Computed values

According to r²SCAN + spin-orbit coupling, holes in the valence band of Ga2Te2Se (space group Cc, monoclinic) has a (S²σ/τ)_max at T = 300 K subject to abs(S) ≥ 100 μV/K of 3.6 ×10¹⁰ W/(m K² s).

According to HSE06 + spin-orbit coupling, holes in the valence band of distrontium cerium oxide (space group Pbam, orthorhombic) has a maximum PF/τ at 300 K of 5.9 ×10¹⁰ W/(m K² s), a maximum PF/τ at 600 K of 8.5 ×10¹⁰ W/(m K² s) and a maximum PF/τ at 900 K of 8.2 ×10¹⁰ W/(m K² s).

According to HSE06 + spin-orbit coupling, holes in the valence band of zinc indium aluminum selenide ZnInAlSe4 (space group I-4, tetragonal) has a (S²σ/τ)_max at T = 300 K subject to abs(S) ≥ 100 μV/K of 12 ×10¹⁰ W/(m K² s).

At the HSE06 + spin-orbit coupling level, electron transport in magnesium scandium hafnium nitride MgSc2HfN4 (space group P2/m, monoclinic) shows a maximum PF/τ at 300 K of 4.4 ×10¹⁰ W/(m K² s), a maximum PF/τ at 600 K of 13 ×10¹⁰ W/(m K² s) and a maximum PF/τ at 900 K of 27 ×10¹⁰ W/(m K² s).

At the HSE06 + spin-orbit coupling level, electron transport in ordered Ge0.25Si0.75O2 (space group P3221, trigonal) shows a maximum PF/τ at 300 K of 3.0 ×10¹⁰ W/(m K² s), a maximum PF/τ at 600 K of 8.3 ×10¹⁰ W/(m K² s) and a maximum PF/τ at 900 K of 14 ×10¹⁰ W/(m K² s).

According to HSE06 + spin-orbit coupling, electrons in AgCuHgSnTe4 (space group I-4) has a maximum PF/τ at 300 K of 3.5 ×10¹⁰ W/(m K² s), a maximum PF/τ at 600 K of 11 ×10¹⁰ W/(m K² s) and a maximum PF/τ at 900 K of 18 ×10¹⁰ W/(m K² s).

At the HSE06 + spin-orbit coupling level, holes in the valence band of potassium strontium beryllium fluoride K2SrBe2F8 (space group R-3m, rhombohedral) (remark: The holes are so heavy that they may hop rather than move in bands, which the calculation assumes) shows a maximum PF/τ at 300 K of 7.7 ×10¹⁰ W/(m K² s), a maximum PF/τ at 600 K of 8.6 ×10¹⁰ W/(m K² s) and a maximum PF/τ at 900 K of 9.3 ×10¹⁰ W/(m K² s).

At the HSE06 + spin-orbit coupling level, holes in the valence band of ordered CaSe0.5S0.5 (space group P4/nmm, tetragonal) shows a maximum PF/τ at 300 K of 4.9 ×10¹⁰ W/(m K² s), a maximum PF/τ at 600 K of 12 ×10¹⁰ W/(m K² s) and a maximum PF/τ at 900 K of 21 ×10¹⁰ W/(m K² s).

At the HSE06 + spin-orbit coupling level, electron transport in Ta-Pt-Al compound TaPtAl (space group F-43m, cubic) shows a maximum PF/τ at 300 K of 7.1 ×10¹⁰ W/(m K² s), a maximum PF/τ at 600 K of 19 ×10¹⁰ W/(m K² s) and a maximum PF/τ at 900 K of 32 ×10¹⁰ W/(m K² s).

According to r²SCAN + spin-orbit coupling, electron transport in monazite-type calcium selenate has a maximum PF/τ at 300 K of 3.0 ×10¹⁰ W/(m K² s), a maximum PF/τ at 600 K of 8.2 ×10¹⁰ W/(m K² s) and a maximum PF/τ at 900 K of 14 ×10¹⁰ W/(m K² s).

At the r²SCAN + spin-orbit coupling level, holes in the valence band of monazite-type strontium selenate (remark: The holes are so heavy that they may hop rather than move in bands, which the calculation assumes) shows a maximum PF/τ at 300 K of 8.0 ×10¹⁰ W/(m K² s), a maximum PF/τ at 600 K of 8.7 ×10¹⁰ W/(m K² s) and a maximum PF/τ at 900 K of 8.6 ×10¹⁰ W/(m K² s).

At the HSE06 + spin-orbit coupling level, holes in Ti2NiRuSb2 (space group I-42d) shows a (S²σ/τ)_max at T = 300 K subject to abs(S) ≥ 100 μV/K of 15 ×10¹⁰ W/(m K² s).

At the r²SCAN + spin-orbit coupling level, holes in the valence band of barium strontium zinc fluoride BaSrZn2F8 (space group I-4, tetragonal) (remark: The holes are so heavy that they may hop rather than move in bands, which the calculation assumes) shows a maximum PF/τ at 300 K of 4.5 ×10¹⁰ W/(m K² s), a maximum PF/τ at 600 K of 4.4 ×10¹⁰ W/(m K² s) and a maximum PF/τ at 900 K of 4.0 ×10¹⁰ W/(m K² s).

At the r²SCAN + spin-orbit coupling level, electron transport in ZnH2Se2O8 (space group P21/c, monoclinic) shows a maximum PF/τ at 300 K of 3.0 ×10¹⁰ W/(m K² s), a maximum PF/τ at 600 K of 8.3 ×10¹⁰ W/(m K² s) and a maximum PF/τ at 900 K of 15 ×10¹⁰ W/(m K² s).

At the r²SCAN + spin-orbit coupling level, holes in Sb2F7 (space group P21/m) shows a maximum PF/τ at 300 K of 5.9 ×10¹⁰ W/(m K² s), a maximum PF/τ at 600 K of 12 ×10¹⁰ W/(m K² s) and a maximum PF/τ at 900 K of 16 ×10¹⁰ W/(m K² s).

At the r²SCAN + spin-orbit coupling level, electron transport in cadmium zinc selenide Cd2ZnSe3 (space group Imm2, orthorhombic) shows a maximum PF/τ at 300 K of 1.3 ×10¹⁰ W/(m K² s), a maximum PF/τ at 600 K of 3.5 ×10¹⁰ W/(m K² s) and a maximum PF/τ at 900 K of 6.3 ×10¹⁰ W/(m K² s).

At the r²SCAN + spin-orbit coupling level, holes in the valence band of cesium rubidium palladium fluoride CsRb2PdF5 (space group P4/mbm, tetragonal) (remark: The holes are so heavy that they may hop rather than move in bands, which the calculation assumes) shows a maximum PF/τ at 300 K of 0.56 ×10¹⁰ W/(m K² s), a maximum PF/τ at 600 K of 0.57 ×10¹⁰ W/(m K² s) and a maximum PF/τ at 900 K of 0.55 ×10¹⁰ W/(m K² s).

According to HSE06 + spin-orbit coupling, holes in the valence band of barium calcium magnesium telluride BaCaMgTe3 (space group Cmcm, orthorhombic) has a maximum PF/τ at 300 K of 5.5 ×10¹⁰ W/(m K² s), a maximum PF/τ at 600 K of 16 ×10¹⁰ W/(m K² s) and a maximum PF/τ at 900 K of 26 ×10¹⁰ W/(m K² s).

At the r²SCAN + spin-orbit coupling level, electrons in Cu2MgSiSe4 (space group I-42m) shows a maximum PF/τ at 300 K of 2.5 ×10¹⁰ W/(m K² s), a maximum PF/τ at 600 K of 9.6 ×10¹⁰ W/(m K² s) and a maximum PF/τ at 900 K of 22 ×10¹⁰ W/(m K² s).

According to r²SCAN + spin-orbit coupling, holes in the valence band of cubic lead(II) zirconate (space group Pm-3m, cubic) has a maximum PF/τ at 300 K of 47 ×10¹⁰ W/(m K² s), a maximum PF/τ at 600 K of 85 ×10¹⁰ W/(m K² s) and a maximum PF/τ at 900 K of 110 ×10¹⁰ W/(m K² s).

At the HSE06 + spin-orbit coupling level, holes in the valence band of Y4N2SeS2 (space group C2/m, monoclinic) shows a maximum PF/τ at 300 K of 6.0 ×10¹⁰ W/(m K² s), a maximum PF/τ at 600 K of 17 ×10¹⁰ W/(m K² s) and a maximum PF/τ at 900 K of 26 ×10¹⁰ W/(m K² s).

According to r²SCAN + spin-orbit coupling, holes in the valence band of SnHgAg2SeS3 (space group Cm, monoclinic) (remark: The undoped crystal's own electrons and holes change the coefficient by 10 μV/K or more up to 10¹⁸ per cm³ at 300 K, up to 10¹⁹ at 600 K and up to 10²⁰ at 900 K, and the second set's often at heavier doping and lower temperature too. Those values, of which some even have their sign reversed, hang on the gap, and on giving electrons and holes the same relaxation time. r2SCAN usually makes a gap too narrow. HSE06 gives these bands a gap of 0.83 eV) has a maximum PF/τ at 300 K of 16 ×10¹⁰ W/(m K² s), a maximum PF/τ at 600 K of 43 ×10¹⁰ W/(m K² s) and a maximum PF/τ at 900 K of 62 ×10¹⁰ W/(m K² s).

According to HSE06 + spin-orbit coupling, electron transport in CaBa2B6O12 (space group R-3c, rhombohedral) has a maximum PF/τ at 300 K of 3.2 ×10¹⁰ W/(m K² s), a maximum PF/τ at 600 K of 8.7 ×10¹⁰ W/(m K² s) and a maximum PF/τ at 900 K of 14 ×10¹⁰ W/(m K² s).

At the HSE06 + spin-orbit coupling level, holes in the valence band of MgSnP2O8 (space group C2/m, monoclinic) shows a maximum PF/τ at 300 K of 15 ×10¹⁰ W/(m K² s), a maximum PF/τ at 600 K of 24 ×10¹⁰ W/(m K² s) and a maximum PF/τ at 900 K of 29 ×10¹⁰ W/(m K² s).